Computed values

[r²SCAN] half-Heusler PtSbSc: NLO coefficient d_powder = 370 pm/V, maximum SHG coefficient d for parallel pump and harmonic polarizations = 506 pm/V, refraction index = 3.998, Miller coefficient = 0.110 pm/V